DFT results

Calculations on Sc3Hf in Imm2 with DFT (r2SCAN) yield an absorption cross section per unit volume of a small sphere in water from 400 to 700 nm of 15 μm²/μm³ and an absorption cross section per unit volume of a small sphere in water from 700 to 1350 nm of 5.7 μm²/μm³.
With DFT (r2SCAN), we obtain for Ti2PdPt in Cmmm an absorption cross section per unit volume of a small sphere in water from 400 to 700 nm of 16 μm²/μm³ and an absorption cross section per unit volume of a small sphere in water from 700 to 1350 nm of 5.0 μm²/μm³.
With r²SCAN+rVV10, we obtain for ordered LaTe0.75S0.25 in R-3m an absorption cross section per unit volume of a small sphere in water from 400 to 700 nm of 20 μm²/μm³ and an absorption cross section per unit volume of a small sphere in water from 700 to 1350 nm of 21 μm²/μm³.
Calculations on MgAg7Ga2Sn2 in Cmmm with DFT (r2SCAN) yield an absorption cross section per unit volume of a small sphere in water from 400 to 700 nm of 13 μm²/μm³ and an absorption cross section per unit volume of a small sphere in water from 700 to 1350 nm of 2.8 μm²/μm³.
With DFT (r2SCAN), we obtain for Mg4Pt3Ag in R-3m an absorption cross section per unit volume of a small sphere in water from 400 to 700 nm of 21 μm²/μm³ and an absorption cross section per unit volume of a small sphere in water from 700 to 1350 nm of 2.8 μm²/μm³.
Calculations on Hf2Ni2Ga in P4/mbm with DFT (r2SCAN) yield an absorption cross section per unit volume of a small sphere in water from 400 to 700 nm of 14 μm²/μm³ and an absorption cross section per unit volume of a small sphere in water from 700 to 1350 nm of 4.3 μm²/μm³.
With DFT (r2SCAN), we obtain for Ba2MgAg4Sn3 in P-4m2 an absorption cross section per unit volume of a small sphere in water from 400 to 700 nm of 24 μm²/μm³ and an absorption cross section per unit volume of a small sphere in water from 700 to 1350 nm of 6.8 μm²/μm³.
With DFT (r2SCAN), we obtain for LaNi2SnN in Cmcm an absorption cross section per unit volume of a small sphere in water from 400 to 700 nm of 21 μm²/μm³ and an absorption cross section per unit volume of a small sphere in water from 700 to 1350 nm of 6.1 μm²/μm³.
With DFT (r2SCAN), we obtain for NbGaGe in Cmcm an absorption cross section per unit volume of a small sphere in water from 400 to 700 nm of 8.2 μm²/μm³ and an absorption cross section per unit volume of a small sphere in water from 700 to 1350 nm of 3.7 μm²/μm³.
Calculations on TbCoC2 in Amm2 with DFT (r2SCAN) yield an absorption cross section per unit volume of a small sphere in water from 400 to 700 nm of 13 μm²/μm³ and an absorption cross section per unit volume of a small sphere in water from 700 to 1350 nm of 8.0 μm²/μm³.
Calculations on ScFe3C in Pm-3m with DFT (r2SCAN) yield an absorption cross section per unit volume of a small sphere in water from 400 to 700 nm of 13 μm²/μm³ and an absorption cross section per unit volume of a small sphere in water from 700 to 1350 nm of 6.9 μm²/μm³.
With DFT (r2SCAN), we obtain for Y6RuZn5 in Cmmm an absorption cross section per unit volume of a small sphere in water from 400 to 700 nm of 17 μm²/μm³ and an absorption cross section per unit volume of a small sphere in water from 700 to 1350 nm of 8.0 μm²/μm³.